r2SCAN+rVV10 gives C20H18Fe3N4O18 (space group P-1) an elastic stiffness constant C$_{11}$ of 76.3 GPa, an elastic stiffness constant C$_{12}$ of 12.0 GPa, an elastic stiffness constant C$_{13}$ of 18.6 GPa, an elastic stiffness constant C$_{22}$ of 86.6 GPa, an elastic stiffness constant C$_{23}$ of 34.6 GPa and an elastic stiffness constant C$_{33}$ of 133 GPa.

DFT (r2SCAN) gives the 99Ru Mössbauer spectrum of NbFeRuGa (space group F-43m) a Ru isomer shift relative to Ru metal of -0.24 mm/s, a Ru Mössbauer quadrupole coupling constant e²qQ of -0.01 mm/s, an EFG V$_{zz}$ (Ru) of -0.085 ×10²¹ V/m² and an EFG asymmetry parameter η at the Ru site of 0.00.

DFT (r2SCAN) predicts that Al$_6$CoLa (space group P4/mmm) has a real part of the dielectric function at 633 nm of 2.8 and an ε$_2$ at 633 nm of 24.

r2SCAN+rVV10 gives NpPu$_2$Rb$_3$Te$_6$ (space group C2/m) a magnetic moment per atom of 0.00 μB/atom.

r2SCAN+rVV10 gives NaTl2ScI6 (space group R3) an EFG V$_{zz}$ (Na) of 0.145 ×10²¹ V/m², an EFG asymmetry parameter η at the Na site of 0.00, a magnitude of e²qQ/h at the Na site of 0.364 MHz, a highest pure quadrupole resonance frequency of sodium of 0.182 MHz, an EFG V$_{zz}$ (Sc) of 0.169 ×10²¹ V/m² and an EFG asymmetry parameter η at the Sc site of 0.00.

DFT (r2SCAN) gives ScIrGe (space group P-62m) a Sc 3d electron count per atom (filled states) of 1.9, a Sc 3d-band center vs. E$_F$ (occupied states) of -2.43 eV, an Ir 5d electron count per atom (filled states) of 8.1, an Ir 5d-band center vs. E$_F$ (occupied states) of -3.12 eV, a Ge 4s electron count per atom (filled states) of 1.4 and a Ge 4s-band center vs. E$_F$ (occupied states) of -9.64 eV.

PBEsol-1/2 predicts that OS$_6$Sn$_2$Sr$_2$Zn (space group P$\bar{4}$2$_1$m) (based on the r2SCAN crystal structure) has a theoretical smallest valence-to-conduction band separation at the same k-point of 2.87 eV. In the lab, it shows a band gap of 3.52 eV (tetragonal).

hybrid DFT (HSE06) gives a V$_\text{Se}$ center in ordered Mg$_{0.5}$Zn$_{0.5}$Se$_{0.5}$S$_{0.5}$ (space group P3m1) (remark: further charges may be stable) an ε(+/2+) − E$_v$ of 1.51 eV, an E$_c$ − ε(+/2+) of 1.35 eV, an ε(0/+) − E$_v$ of 1.62 eV and an E$_c$ − ε(0/+) of 1.24 eV.

DFT (r2SCAN) gives O$_6$RhSr$_3$Y (space group R$\bar{3}$c) an energy above the convex hull of 0.0 meV per atom, a cohesive energy of 5.73 eV per atom and a theoretical density of 5.85 g/cm3.

DFT (r2SCAN) gives Rb4NaF6 (space group R-3c) a volume per atom of 19.5 Å³ per atom.

DFT (r2SCAN) gives Al$_3$BaRh$_2$ (space group Cmcm) a volume per atom of 19.6 Å³ per atom.

DFT (r2SCAN) gives AgLa$_2$Zn (space group Fm$\bar{3}$m) a CIELAB lightness of 81, a redness (a*) of -6, a b* coordinate in CIELAB colour space of 2 and a CIELAB chroma of 6.

DFT (r2SCAN) gives Zn4Ta2O9 (space group P-3c1) a lattice thermal conductivity along the a axis at room temperature from the Boltzmann transport equation with r2SCAN of 2.91 W m-1 K-1, a κ$_L$ along b at room temperature (r2SCAN, phonon BTE) of 2.91 W m-1 K-1, a lattice thermal conductivity κ$_L$ in the c direction at room temperature from the phonon BTE with the r2SCAN functional of 3.10 W m-1 K-1, a κ-weighted median phonon MFP (r2SCAN, BTE, 300 K) of 23.1 nm, an average lattice thermal conductivity κ$_L$ at room temperature without isotope scattering (Boltzmann transport equation, r2SCAN) of 3.01 W m-1 K-1 and a four-phonon scattering fraction for heat-carrying modes at room temperature from the Boltzmann transport equation with r2SCAN of 14.1 %.

r2SCAN+rVV10, with independent particles gives Pt$_2$Tm$_5$ (space group C2/c) a film extinction coefficient at 193 nm of 1.80, a n$_{film}$(193 nm) of 1.34 and a thickness for OD 3 at 193 nm of 61 nm.

r2SCAN+rVV10 predicts that Mg4ZnS5 (space group P2/m) has a volume per atom of 17.9 Å³ per atom.

DFT (r2SCAN) predicts that the (321) surface of Sc4Sb3 (space group I-43d) has a surface energy σ of 1.01 J m⁻².

DFT (r2SCAN) predicts that ordered Zr$_{0.5}$Ti$_{0.5}$N (space group P4/mmm) has a theoretical density of 6.35 g/cm3, a ΔE vs. competing phases of 87 meV per atom, a cohesive energy of 6.85 eV per atom and an electronic DOS g(E$_F$) of 0.41 per eV per atom.

r2SCAN+U gives FeNaO$_8$W$_2$ (space group P2/c) an elastic stiffness constant C$_{44}$ of 71.3 GPa, an elastic stiffness constant C$_{55}$ of 50.6 GPa, an elastic stiffness constant C$_{66}$ of 34.3 GPa, an elastic stiffness constant C$_{15}$ of -1.8 GPa, an elastic stiffness constant C$_{25}$ of -15.0 GPa and an elastic stiffness constant C$_{35}$ of 14.3 GPa.

r2SCAN with HSE06 band edges gives O on N's site in BaHfN2 (space group P4/nmm) (site 2c at 0.25 0.25 0.68, in the growth that favours it most) a defect formation energy E^f for a mid-gap Fermi level of -0.89 eV.

hybrid DFT (HSE06) gives BaCuS$_4$Ta (space group P2$_1$/m) a theoretical band gap E$_g$ of 2.12 eV.

DFT (r2SCAN) gives MgO$_{12}$P$_3$Ti$_2$(10$\bar{1}$4) surface (space group R$\bar{3}$c) (O-terminated, with TiO beneath) a surface energy σ of 0.63 J m⁻².

SG4 predicts that AlGa$_3$N$_3$P (space group P3m1) has a formation energy of -0.39 eV per atom.

DFT (r2SCAN) predicts that O$_5$PPbSb (space group P$\bar{1}$) has a formation energy of -1.92 eV per atom.

DFT (r2SCAN) predicts that CdHgInNaTe$_4$ (space group I$\bar{4}$) has a theoretical density of 5.43 g/cm3, a ΔE vs. competing phases of 28 meV per atom and a cohesive energy of 2.30 eV per atom.

hybrid DFT (HSE06) predicts that Co$_2$MgMn$_2$O$_8$ (space group Imm2) has an optical dielectric constant of 5.31, a refractive index n of 2.30, a Δn of 0.172, a reflectivity below the band gap of 0.156 and a high-frequency polarizability α$_∞$ of 18.6 Å³ per formula unit.

r2SCAN+rVV10 gives Fm-3m Cu(100) on P42/nmc HfO2(001) a d$_{min}$ (film–substrate) of 1.98 angstrom and an interface dipole Δ of 0.287 eV.

MACE-MPA-0 (machine-learned potential) predicts that ordered ZnS$_{0.8}$Te$_{0.2}$(100) surface (space group I$\bar{4}$) (8.7 Å thick film) has a surface energy σ of 0.74 J m⁻².

r2SCAN+rVV10 gives bcc Na (110) on cubic SrMg (110) a W$_{sep}$ of 0.761 J m⁻², a d$_{min}$ (film–substrate) of 3.45 angstrom and a contact potential difference Φ(film) − Φ(substrate) of -0.0341 eV.

PET-OMAD-S+D3(BJ) (machine-learned potential) gives F$_2$OS (space group Pca2$_1$) (remark: without LO-TO splitting) a highest phonon wavenumber at q = 0 (without LO–TO splitting) of 1247 cm^-1.

PET-OMat-S (machine-learned potential) gives CuHg2GaSe4 (space group I-4) a volume per atom of 26.4 Å³ per atom.

DFT (LDA) gives cubic CdCl$_3$Cs (space group Pm$\bar{3}$m) a lowest zone-center optical phonon frequency (negative if imaginary) of 48.69 cm^-1.

hybrid DFT (HSE06) predicts that O$_4$WZn(001) surface (space group P2$_1$/c) (10.3 Å thick film) has a theoretical smallest valence-to-conduction band gap at the same k-point of 3.920 eV.